Simulation summary

## GaRh6Hf (P4/mmm)
HSE06 hybrid DFT results
DOS near EF (about ±0.2 eV): 0.407 states/eV per atom

## L12 GaFe3
r²SCAN+rVV10 results
DOS near EF (about ±0.2 eV): 0.385 states/eV per atom
mean Fermi speed: 3.595 10⁵ m/s
DOS spin polarization near EF: -46.50 %
largest atomic spin magnetic moment: 2.542 μB
experiment: GaFe3 (Fm-3m): ordered moment = 2.18 μB (for Fe, 298 K, site D)

## RuTi2Si2 (P4/mbm)
MS-B86bl results
DOS near EF (about ±0.2 eV): 0.564 states/eV per atom

## AlZnHf4N2 (P-6m2)
DFT (PBEsol) results
DOS near EF (about ±0.2 eV): 0.301 states/eV per atom
Voigt–Reuss–Hill shear modulus: 106.0 GPa
VRH-averaged elastic modulus E: 260.6 GPa
single-crystal elastic constant C11: 305.7 GPa
single-crystal elastic constant C12: 82.84 GPa
single-crystal elastic constant C13: 102.6 GPa

## CuZnO2 (Pmmn)
r2SCAN meta-GGA results
DOS near EF (about ±0.2 eV): 0.699 states/eV per atom

## Cu3Pd (I4/mmm)
BEEF-vdW results
DOS near EF (about ±0.2 eV): 0.317 states/eV per atom
mean Fermi speed: 8.203 10⁵ m/s
direction-averaged Drude plasma frequency: 7.192 eV
in-plane Drude plasma frequency: 6.954 eV
ħω_p,c: 7.646 eV
ρ0λ averaged over transport directions: 8.702 10⁻¹⁶ Ω m²

## CuAuSrSi2 (I-4m2), [001] axis strained uniaxially by -0.8%
DFT-LDA results
DOS near EF (about ±0.2 eV): 0.317 states/eV per atom

## LaCoP (I41md), +1.6% biaxial strain in the (001) plane
DFT (PBEsol) results
DOS near EF (about ±0.2 eV): 1.050 states/eV per atom
E_strain: 5.405 meV atom⁻¹
average of the two in-plane principal stresses (tension taken as positive): 2.855 GPa

## Bi2Ti, slab cut parallel to the (101) plane, thickness ≈ 9 Å
HSE06 hybrid DFT results
DOS near EF (about ±0.2 eV): 0.504 states/eV per atom

## InAgAuPd (Pmmm), lattice fixed to that of PdAuCuIn
DFT (PBEsol) results
DOS near EF (about ±0.2 eV): 0.361 states/eV per atom
mean Fermi speed: 7.871 10⁵ m/s
direction-averaged Drude plasma frequency: 7.118 eV
ρ0λ averaged over transport directions: 9.670 10⁻¹⁶ Ω m²

## Ga5NiMn4 (P4/mmm), lattice fixed to that of Mn4NiAl5
DFT-LDA results
DOS near EF (about ±0.2 eV): 0.517 states/eV per atom
DOS spin polarization near EF: -26.13 %
largest atomic spin magnetic moment: 2.392 μB

## Ag3Ir (Cmmm), lattice fixed to that of IrRh3
DFT-LDA results
DOS near EF (about ±0.2 eV): 0.561 states/eV per atom
mean Fermi speed: 5.120 10⁵ m/s

## Nb2N (R-3m), pressure: 8 GPa
SCAN+rVV10 results
DOS near EF (about ±0.2 eV): 0.669 states/eV per atom
mean Fermi speed: 4.241 10⁵ m/s

## V4N2AsSb (P-6m2)
r2SCAN meta-GGA results
DOS near EF (about ±0.2 eV): 0.857 states/eV per atom

## Pt5LaP (P4/mmm)
r²SCAN+SOC results
DOS near EF (about ±0.2 eV): 0.343 states/eV per atom

## Ir8Mn (I4/mmm)
DFT-LDA results
DOS near EF (about ±0.2 eV): 0.864 states/eV per atom
DOS spin polarization near EF: 1.98 %
largest atomic spin magnetic moment: 1.958 μB

## MoTi2 (I4/mmm), (001) surface, 9.4 Å thin film
DFT (PBEsol) results
DOS near EF (about ±0.2 eV): 1.433 states/eV per atom

## CoVBaP2 (I-4m2), pressure: 6 GPa
LAK results
DOS near EF (about ±0.2 eV): 0.466 states/eV per atom
DOS spin polarization near EF: -34.81 %
largest atomic spin magnetic moment: 1.379 μB

## In2Ni3AgZr2 (P-4m2), [001] axis strained uniaxially by -1.5%
HSE06 hybrid DFT results
DOS near EF (about ±0.2 eV): 0.462 states/eV per atom
E_strain: 1.007 meV atom⁻¹
uniaxial stress (+ tensile, − compressive): -1.238 GPa

## Re3Si4 (I4/mmm)
r²SCAN-L results
DOS near EF (about ±0.2 eV): 0.405 states/eV per atom

## V2NiPd5 (I4/mmm)
WC results
DOS near EF (about ±0.2 eV): 1.200 states/eV per atom
DOS spin polarization near EF: 91.85 %
largest atomic spin magnetic moment: 1.322 μB

## BaGe2 (P-3m1)
HSE06 hybrid DFT results
DOS near EF (about ±0.2 eV): 0.075 states/eV per atom

## TlP (I4/m), pressure: 1 GPa
r2SCAN meta-GGA results
DOS near EF (about ±0.2 eV): 0.299 states/eV per atom

## ordered Mg2PdGa0.5Al0.5 (P-6m2)
DFT (PBEsol) results
DOS near EF (about ±0.2 eV): 0.313 states/eV per atom
Voigt–Reuss–Hill shear modulus: 43.36 GPa
VRH-averaged elastic modulus E: 110.4 GPa
single-crystal elastic constant C11: 155.2 GPa
single-crystal elastic constant C12: 77.40 GPa
single-crystal elastic constant C13: 41.93 GPa